At the r2SCAN + spin-orbit coupling level, electrons in trigonal ordered Ge₀.₅Si₀.₅O₂ (P3₁21) shows a peak τ-scaled power factor σS²/τ at room temperature of 2.9 ×10¹⁰ W/(m K² s), a peak τ-scaled power factor σS²/τ at 600 K of 8.1 ×10¹⁰ W/(m K² s) and a peak τ-scaled power factor σS²/τ at 900 K of 14 ×10¹⁰ W/(m K² s).
At the r2SCAN + spin-orbit coupling level, holes in monoclinic silicon(IV) sulfide (P2₁/c) shows a peak τ-scaled power factor σS²/τ at room temperature of 20 ×10¹⁰ W/(m K² s), a peak τ-scaled power factor σS²/τ at 600 K of 32 ×10¹⁰ W/(m K² s) and a peak τ-scaled power factor σS²/τ at 900 K of 36 ×10¹⁰ W/(m K² s).
At the r2SCAN + spin-orbit coupling level, electrons in trigonal CaNbVO₆ (P3̄1c) (remark: The electrons are so heavy that they may hop rather than move in bands, which the calculation assumes) shows a peak τ-scaled power factor σS²/τ at room temperature of 15 ×10¹⁰ W/(m K² s), a peak τ-scaled power factor σS²/τ at 600 K of 14 ×10¹⁰ W/(m K² s) and a peak τ-scaled power factor σS²/τ at 900 K of 12 ×10¹⁰ W/(m K² s).
According to r2SCAN + spin-orbit coupling, holes in orthorhombic W₂NiB₂ (Immm) (remark: The undoped crystal's own electrons and holes change the coefficient by 10 μV/K or more up to 10²¹ per cm³ at 300 K, up to 10²¹ at 600 K and up to 10²¹ at 900 K, and the second set's often at heavier doping and lower temperature too. Those values hang on the overlap, and on giving electrons and holes the same relaxation time. r2SCAN can close a real gap. HSE06 gives these bands no gap) has a peak τ-scaled power factor σS²/τ at room temperature of 3.6 ×10¹⁰ W/(m K² s), a peak τ-scaled power factor σS²/τ at 600 K of 11 ×10¹⁰ W/(m K² s) and a peak τ-scaled power factor σS²/τ at 900 K of 14 ×10¹⁰ W/(m K² s).
According to HSE06 + spin-orbit coupling, electrons in tetragonal ordered Mg₀.₂₅Zn₀.₇₅Te (I4̄2m) has a peak τ-scaled power factor σS²/τ at room temperature of 4.0 ×10¹⁰ W/(m K² s), a peak τ-scaled power factor σS²/τ at 600 K of 17 ×10¹⁰ W/(m K² s) and a peak τ-scaled power factor σS²/τ at 900 K of 39 ×10¹⁰ W/(m K² s).
According to r2SCAN + spin-orbit coupling, electrons in orthorhombic TlCu₂TaS₄ (Ama2) has a peak τ-scaled power factor σS²/τ at room temperature under the constraint abs(S) ≥ 100 μV K⁻¹ of 7.0 ×10¹⁰ W/(m K² s).
At the HSE06 + spin-orbit coupling level, electrons in tetragonal ordered ZnSe₀.₂S₀.₈ (I4̄m2) shows a peak τ-scaled power factor σS²/τ at room temperature of 1.8 ×10¹⁰ W/(m K² s), a peak τ-scaled power factor σS²/τ at 600 K of 4.8 ×10¹⁰ W/(m K² s) and a peak τ-scaled power factor σS²/τ at 900 K of 8.7 ×10¹⁰ W/(m K² s).
At the HSE06 + spin-orbit coupling level, electrons in Sc2Ge2O7 (Fd-3m) shows a peak τ-scaled power factor σS²/τ at room temperature of 23 ×10¹⁰ W/(m K² s), a peak τ-scaled power factor σS²/τ at 600 K of 32 ×10¹⁰ W/(m K² s) and a peak τ-scaled power factor σS²/τ at 900 K of 34 ×10¹⁰ W/(m K² s).
At the HSE06 + spin-orbit coupling level, holes in cubic Ba₂RuH₆ (Fm3̄m) (remark: The holes are so heavy that they may hop rather than move in bands, which the calculation assumes) shows a peak τ-scaled power factor σS²/τ at room temperature of 8.1 ×10¹⁰ W/(m K² s), a peak τ-scaled power factor σS²/τ at 600 K of 14 ×10¹⁰ W/(m K² s) and a peak τ-scaled power factor σS²/τ at 900 K of 15 ×10¹⁰ W/(m K² s).
According to HSE06 + spin-orbit coupling, holes in Li4Ca(BO3)2 (Pnnm) (remark: The holes are so heavy that they may hop rather than move in bands, which the calculation assumes) has a peak τ-scaled power factor σS²/τ at room temperature of 13 ×10¹⁰ W/(m K² s), a peak τ-scaled power factor σS²/τ at 600 K of 15 ×10¹⁰ W/(m K² s) and a peak τ-scaled power factor σS²/τ at 900 K of 16 ×10¹⁰ W/(m K² s).
At the r2SCAN + spin-orbit coupling level, electrons in monoclinic MgTi₂O₂(PO₄)₂ (P2₁/c) (remark: The electrons are so heavy that they may hop rather than move in bands, which the calculation assumes) shows a peak τ-scaled power factor σS²/τ at room temperature of 6.1 ×10¹⁰ W/(m K² s), a peak τ-scaled power factor σS²/τ at 600 K of 7.1 ×10¹⁰ W/(m K² s) and a peak τ-scaled power factor σS²/τ at 900 K of 7.2 ×10¹⁰ W/(m K² s).
At the r2SCAN + spin-orbit coupling level, electrons in trigonal AlSiP (P3m1) shows a peak τ-scaled power factor σS²/τ at room temperature of 12 ×10¹⁰ W/(m K² s), a peak τ-scaled power factor σS²/τ at 600 K of 39 ×10¹⁰ W/(m K² s) and a peak τ-scaled power factor σS²/τ at 900 K of 79 ×10¹⁰ W/(m K² s).
At the HSE06 + spin-orbit coupling level, electrons in monoclinic HfTi₂Ni₄As₄ (Pm) shows a peak τ-scaled power factor σS²/τ at room temperature of 2.1 ×10¹⁰ W/(m K² s), a peak τ-scaled power factor σS²/τ at 600 K of 5.2 ×10¹⁰ W/(m K² s) and a peak τ-scaled power factor σS²/τ at 900 K of 4.0 ×10¹⁰ W/(m K² s).
According to HSE06 + spin-orbit coupling, holes in orthorhombic KAuS (Cmcm) has a peak τ-scaled power factor σS²/τ at room temperature under the constraint abs(S) ≥ 100 μV K⁻¹ of 11 ×10¹⁰ W/(m K² s).
According to r2SCAN + spin-orbit coupling, holes in (H3O)LiSO4 (Pna21) (remark: The holes are so heavy that they may hop rather than move in bands, which the calculation assumes) has a peak τ-scaled power factor σS²/τ at room temperature of 7.6 ×10¹⁰ W/(m K² s), a peak τ-scaled power factor σS²/τ at 600 K of 7.9 ×10¹⁰ W/(m K² s) and a peak τ-scaled power factor σS²/τ at 900 K of 6.7 ×10¹⁰ W/(m K² s).
At the r2SCAN + spin-orbit coupling level, holes in Sr(BH4)2 (Pbcn) shows a peak τ-scaled power factor σS²/τ at room temperature of 7.8 ×10¹⁰ W/(m K² s), a peak τ-scaled power factor σS²/τ at 600 K of 15 ×10¹⁰ W/(m K² s) and a peak τ-scaled power factor σS²/τ at 900 K of 19 ×10¹⁰ W/(m K² s).
At the r2SCAN + spin-orbit coupling level, holes in trigonal Ba₂Zn₂O₂TeSe (P3m1) shows a peak τ-scaled power factor σS²/τ at 900 K under the constraint abs(S) ≥ 100 μV K⁻¹ of 9.4 ×10¹⁰ W/(m K² s).
At the HSE06 + spin-orbit coupling level, holes in tetragonal Ba₂Ca₂Bi₂Se (I4/mmm) shows a peak τ-scaled power factor σS²/τ at room temperature of 6.7 ×10¹⁰ W/(m K² s), a peak τ-scaled power factor σS²/τ at 600 K of 14 ×10¹⁰ W/(m K² s) and a peak τ-scaled power factor σS²/τ at 900 K of 19 ×10¹⁰ W/(m K² s).
According to HSE06 + spin-orbit coupling, electrons in orthorhombic yttrium oxyorthogermanate (Pnma) has a peak τ-scaled power factor σS²/τ at room temperature of 2.8 ×10¹⁰ W/(m K² s), a peak τ-scaled power factor σS²/τ at 600 K of 7.5 ×10¹⁰ W/(m K² s) and a peak τ-scaled power factor σS²/τ at 900 K of 13 ×10¹⁰ W/(m K² s).
At the r2SCAN + spin-orbit coupling level, electrons in SrTa2O6 (C2/m) shows a peak τ-scaled power factor σS²/τ at room temperature under the constraint abs(S) ≥ 100 μV K⁻¹ of 10 ×10¹⁰ W/(m K² s).
At the r2SCAN + spin-orbit coupling level, electrons in trigonal Y₃Ga₅TiO₁₄ (P321) shows a peak τ-scaled power factor σS²/τ at room temperature of 11 ×10¹⁰ W/(m K² s), a peak τ-scaled power factor σS²/τ at 600 K of 14 ×10¹⁰ W/(m K² s) and a peak τ-scaled power factor σS²/τ at 900 K of 14 ×10¹⁰ W/(m K² s).
At the HSE06 + spin-orbit coupling level, holes in double perovskite Cs₂KBiF₆ shows a peak τ-scaled power factor σS²/τ at room temperature of 14 ×10¹⁰ W/(m K² s), a peak τ-scaled power factor σS²/τ at 600 K of 13 ×10¹⁰ W/(m K² s) and a peak τ-scaled power factor σS²/τ at 900 K of 11 ×10¹⁰ W/(m K² s).
According to r2SCAN + spin-orbit coupling, electrons in c-boron nitride has a peak τ-scaled power factor σS²/τ at room temperature of 9.2 ×10¹⁰ W/(m K² s), a peak τ-scaled power factor σS²/τ at 600 K of 25 ×10¹⁰ W/(m K² s) and a peak τ-scaled power factor σS²/τ at 900 K of 46 ×10¹⁰ W/(m K² s).
According to r2SCAN + spin-orbit coupling, electrons in monoclinic ZnAl₂Se₂S₂ (C2) has a peak τ-scaled power factor σS²/τ at room temperature of 8.1 ×10¹⁰ W/(m K² s), a peak τ-scaled power factor σS²/τ at 600 K of 29 ×10¹⁰ W/(m K² s) and a peak τ-scaled power factor σS²/τ at 900 K of 57 ×10¹⁰ W/(m K² s).